Computed values

formula; space group; theory; Z_VBM; quasiparticle weight at the conduction band minimum
La2Zr2O7; #36; GW (G0W0@r²SCAN); 0.76; 0.81
Cu2ZnSiSe2S2; #5; GW (G0W0@r²SCAN); 0.72; 0.79
Ca2Cu3O5; #65; GW (G0W0@r²SCAN); 0.68; 0.66
CuTiO3; #2; GW (G0W0@r²SCAN); 0.70; 0.67
CrON; #12; GW (G0W0@r²SCAN); 0.72; 0.67
BaAg2S2; #164; GW (G0W0@r²SCAN); 0.76; 0.80